Simulation summary

We ran DFT-r2SCAN on NiAs-type AlAs (space group P63/mmc) and found that its energy above the hull (EAH) is 318 meV per atom, its atomization energy per atom is 3.54 eV atom⁻¹, its density of states at the Fermi energy is 0.14 per eV per atom, its bare linear specific-heat coefficient γb is 0.66 mJ/(mol K²) and its density is 4.68 g/cm^3. Experiment gives AlAs (F-43m) a cohesive energy of 178 kcal/mol (four-coordinate structure) and a density of 3.73 g/cm³ (300 K).
When Mn2Zn3Ga (space group C2/m) is calculated with DFT-r2SCAN, the energy above the hull (EAH) is 40 meV per atom, the atomization energy per atom is 2.39 eV atom⁻¹, the density of states at the Fermi energy is 0.46 per eV per atom, the bare linear specific-heat coefficient γb is 6.54 mJ/(mol K²) and the density is 7.22 g/cm^3.
We ran r²SCAN+rVV10, harmonic, at constant volume on 2H-MoTe2 and found that its harmonic heat capacity CV at 298 K (r2SCAN) is 70.8 J/(mol K).
When WCrNi6 (space group No. 25) (-2% uniaxial strain along [010]) is calculated with PBEsol+DMFT, the Sommerfeld constant is 27.712 mJ/(mol K²).